DFT results

crystal	symmetry	system	method	remark	result
LiMnSb	P4/nmm	Sn substituting for Sb, 1 in 8	HSE06	doubtful	net spin magnetic moment per cell 0.000 Bohr magnetons; maximum local spin moment 4.361 Bohr magnetons
HgCr2O4	Fd-3m	In substituting for Hg, 1 in 4	vdW-DF-cx	doubtful: the moment doesn't fit the electron count, so bands are partly filled on this k-mesh	net spin magnetic moment per cell 24.26 Bohr magnetons; maximum local spin moment 2.884 Bohr magnetons
CsBeBr3	R3m	neutral Cu_i, calculated in a cell of 35 atoms	r²SCAN	-	net spin magnetic moment per cell 1 Bohr magnetons; maximum local spin moment 0.173 Bohr magnetons
Ca2MgPAs	Cmc21	neutral As vacancy, 30-atom cell	TPSS	doubtful: the moment doesn't fit the electron count, so bands are partly filled on this k-mesh	net spin magnetic moment per cell 0.867 Bohr magnetons; maximum local spin moment 0.035 Bohr magnetons
GeSb4S7	P21/m	P substituting for S (site 6 of 7), 1 in 28	r²SCAN	doubtful	net spin magnetic moment per cell 0.971 Bohr magnetons
Ni2Mo3O8	P63mc	Sb substituting for Ni (6-fold site), 1 in 4	PBEsol	-	net spin magnetic moment per cell 5 Bohr magnetons
CsK2ScP2O8	P-3m1	Ca substituting for K, 1 in 4	DD-r2SCANH	doubtful	net spin magnetic moment per cell 1 Bohr magnetons
calcium titanate-type MgAl2O4	-	Na_Al, dopant: Na, 25%	LDA	-	net spin magnetic moment per cell 1.994 Bohr magnetons; maximum local spin moment 0.538 Bohr magnetons
VInSbF6	P3	neutral Va_F (2-fold site), calculated in a cell of 27 atoms	vdW-DF	-	net spin magnetic moment per cell 8 Bohr magnetons; maximum local spin moment 2.615 Bohr magnetons
geikielite (MgTiO3)	-	Te_Mg, 1 in every 8 substituted	rMS-RPBEl	-	net spin magnetic moment per cell 2 Bohr magnetons; maximum local spin moment 0.417 Bohr magnetons
Ba2AlTaO6	R-3m	Ti_Al (site 1 of 2), 1 in every 4 substituted	r²SCAN	-	net spin magnetic moment per cell 1 Bohr magnetons; maximum local spin moment 0.577 Bohr magnetons
Be2SnSiP4	I-4	Au substituting for Be (site 1 of 2), 1 in 10	r2SCAN+D3(BJ)-ATM	doubtful: the moment doesn't fit the electron count, so bands are partly filled on this k-mesh	net spin magnetic moment per cell 0.852 Bohr magnetons; maximum local spin moment 0.109 Bohr magnetons
Na2CdSTe	P3m1	N_S, dopant: N, 16.7%	r²SCAN	-	net spin magnetic moment per cell 1 Bohr magnetons; maximum local spin moment 0.805 Bohr magnetons
MnFeAl2	Fm-3m	neutral Fe_Al, calculated in a cell of 32 atoms	PBEsol	doubtful	net spin magnetic moment per cell 22.52 Bohr magnetons
K2ScTlCl6	R3	Ba substituting for K (site 1 of 2), 1 in 8	r²SCAN	-	net spin magnetic moment per cell 1 Bohr magnetons; maximum local spin moment 0.220 Bohr magnetons
BiRhF6	R-3	Pt_Rh, 1 in every 4 substituted	r2SCAN+rVV10	-	net spin magnetic moment per cell 1 Bohr magnetons; maximum local spin moment 0.612 Bohr magnetons